Computed values

At the linear response in PBEsol level, Li2 Ru1 Si3 [P6_3/mmc] shows an electron-phonon coupling parameter λ_el-ph of 1.07.